First-principles data

Within r2SCAN+rVV10, Ba₂(H₂PO₃)₂(C₂O₄) (C2/c, No. 15) is found to have a Pugh's ratio B/G of 2.48, a v_l of 4.76 km/s, a transverse wave speed c_T of 2.44 km/s, a mean sound velocity v_m of 2.73 km/s, a θ_Debye of 353 K and a minimum lattice thermal conductivity of 1.0 W/(m K). BeCdZn2S4 (R3m) was studied in SevenNet-0 (machine-learned potential) (remark: without LO-TO splitting), where its highest Γ-point phonon frequency equals 587 cm-1.